Calculated properties

## Ag(111) on TiAl-ended Ti3AlC(001) (antiperovskite structure)
r²SCAN+rVV10 results
work of separation (WoS): 2.43 J m⁻²
interfacial work of adhesion (bounded above by 2γ of the metal): 2.43 J m⁻²
equilibrium wetting angle θeq: 16 deg
equilibrium interfacial distance d0: 2.30 Å

## SnAlLa (P3m1, no. 156)
r2SCAN meta-GGA results
nearest-neighbour bond length d(Al–Sn): 2.69 Å
nearest-neighbour bond length d(La–Al): 3.22 Å

## orthorhombic IrSi, +0.5% biaxial strain in the (001) plane
r2SCAN meta-GGA results
electronic DOS in a window of about ±0.2 eV centered on the Fermi energy: 0.423 states/eV per atom
energy relative to the unstrained structure: 0.783 meV atom⁻¹
mean in-plane stress (negative in compression): 1.865 GPa

## rock salt EuO
HSE06+D3 results
characteristic Debye temperature Θ: 361 K
measured: Debye temperature 353 K

## CaBa14Na7N6 (R-3c, no. 167)
r²SCAN+rVV10 results
E_f: -0.46 eV/atom

## Y5IrAg4 (P4/mmm), 193Ir Mössbauer spectrum
r2SCAN meta-GGA results
Ir Mössbauer shift δ (w.r.t. Ir metal): 1.65 mm/s

## HoHg (110) on an InSb (110) substrate
r²SCAN+rVV10 results
minimum distance across the interface d_min: 2.84 Å
interface dipole barrier: -0.50 eV

## TiRaN2 (Cmce, no. 64)
r²SCAN+rVV10 results
magnetic moment: 0.00 μB per atom

## Cu6La2Ba (P6/mmm, no. 191)
r2SCAN meta-GGA results
number of electrons in occupied 5p states per Ba atom: 6.0
normalized first moment of the occupied Ba 5p projected density of states about EF: -13.53 eV
number of electrons in occupied 5d states per La atom: 2.4
normalized first moment of the occupied La 5d projected density of states about EF: -2.23 eV
number of electrons in occupied 4f states per La atom: 0.2
normalized first moment of the occupied La 4f projected density of states about EF: -1.95 eV

## Zr2TiNiIr2Al3 (Amm2)
r2SCAN meta-GGA results
Drude plasma energy ħΩ_p: 1.81 eV
root-mean-square Fermi velocity: 2.47 ×10⁵ m/s
product of electrical resistivity ρ and carrier mean free path λ: 41.9 ×10⁻¹⁶ Ω m²
ħω_p,min: 0.90 eV
largest principal value of ωp: 2.72 eV
best-axis ρλ: 20.7 ×10⁻¹⁶ Ω m²

## AlMo3Ti2 (P-3m1, no. 164)
r2SCAN meta-GGA results
remark: the magnetic order is undecided
magnetic moment: 0.14 μB per atom

## PuGa2MnO8 (Cmmm, no. 65)
r2SCAN meta-GGA results
hole effective mass along [001]: 1.1 m_e
mh* along b: 1.9 m_e
hole effective mass along the a axis: 7.8 m_e

## CrSbF4 (Pmn21, no. 31)
r²SCAN+U results
splitting between the top valence band and the next same-spin band: 0.00 eV

## Cu (001)/NbN (001) (rock salt structure) interface
r²SCAN+rVV10 results
work of separation (WoS): 2.16 J m⁻²
interfacial work of adhesion (bounded above by 2γ of the metal): 2.16 J m⁻²
equilibrium wetting angle θeq: 86 deg
equilibrium interfacial distance d0: 2.33 Å

## AlRhCoTi (F-43m, no. 216)
r2SCAN meta-GGA results
DOS(EF): 0.32 per eV per atom

## NbC on a F-terminated diamond (110) substrate
r²SCAN with HSE06 band edges results
remark: this method failed its lab check
electron barrier height: 0.28 eV
hole barrier height: 5.02 eV

## MnCs2Cl4 (I4/mmm, no. 139)
r2SCAN meta-GGA results
remark: not the ground state
cell volume per atom: 32.0 A^3/atom

## zinc-blende ZnSe (F-43m), +1% uniaxial strain along [110]
SCAN results
energy relative to the unstrained structure: 0.386 meV atom⁻¹
uniaxial stress (tension positive): 0.801 GPa

## HgLiNaSe2 (C2/m, no. 12)
r²SCAN+rVV10 results
Vzz at the Na nucleus: 0.69 ×10²¹ V/m²
Na quadrupolar asymmetry parameter ηQ: 0.55
absolute value of eQV_zz/h at the sodium nucleus: 1.73 MHz
highest zero-field quadrupole resonance frequency of the Na nuclei: 0.906 MHz
Vzz at the Li nucleus: 0.14 ×10²¹ V/m²

## C7H11NO4S (P-1, no. 2)
r²SCAN+rVV10 results
electron effective mass along a direction 14° from [1−10]: 3.5 m_e
electron effective mass along a direction 7° from [110]: 9.8 m_e

## AgBa2SbTe (P63/mmc, no. 194)
r²SCAN+rVV10 results
cell volume per atom: 35.8 A^3/atom

## Mg2Y3Sc (P4/mmm), (101) surface, 3.5 Å film
v2-sregTM results
WF: 3.24 eV

## Lu2S2BrCl (Pmm2, no. 25)
r²SCAN with spin–orbit coupling results
band gap Eg including spin-orbit coupling (r2SCAN): 3.11 eV

## V4MnSe8 (F-43m, no. 216)
r2SCAN meta-GGA results
effective density of states at the valence band edge at 300 K: 1e+20 cm⁻³
splitting between the top valence band and the next same-spin band: 0.00 eV
energy separation between the spin-up and spin-down valence-band maxima: 0.59 eV

## EuGeB2O6 (R-3, no. 148)
r²SCAN shifted to the HSE06 gap results
long-wavelength refractive index: 1.82
clamped-ion dielectric permittivity ε(∞): 3.32
n at 589 nm: 1.91
long-wavelength Δn: 0.038
birefringence at 589 nm: 0.020
direct-transition absorption onset at α = 1 × 10⁴ cm⁻¹: 2.54 eV

## Sr3Ti2GeO9 (P-3m1)
DFT (PBEsol) results
E_f: -2.97 eV/atom

## IrPdSr3O6 (C2/c, no. 15)
r2SCAN meta-GGA results
site-averaged Ir spin moment (incl. induced contributions): 1 μ_B

## GaMgF5(130) (C2221, no. 20), terminated by F over F and Ga, from the bulk band edges
r2SCAN meta-GGA results
surface electron affinity χ: 4.40 eV

## Pt4NiV5 (P4/mmm, no. 123)
r2SCAN meta-GGA results
stiffness matrix element C11: 438 GPa
stiffness matrix element C12: 39.5 GPa
stiffness matrix element C13: 149 GPa
stiffness matrix element C33: 377 GPa
stiffness matrix element C44: 151 GPa
stiffness matrix element C66: 59.4 GPa

## PdPtSn2 (P21/m)
r2SCAN meta-GGA results
cell volume per atom: 19.4 A^3/atom

## Ga2CoFe (P4/mmm, no. 123)
r2SCAN meta-GGA results
number of electrons in occupied 4p states per Ga atom: 2.4
normalized first moment of the occupied Ga 4p projected density of states about EF: -4.53 eV

## Fe (110)/LaAlO3 (10−14) (rhombohedral perovskite structure) interface
r²SCAN+rVV10 results
remark: this method failed a lab check: a work of adhesion's change between two substrates
work of separation (WoS): 1.77 J m⁻²
interfacial work of adhesion (bounded above by 2γ of the metal): 1.77 J m⁻²
equilibrium wetting angle θeq: 112 deg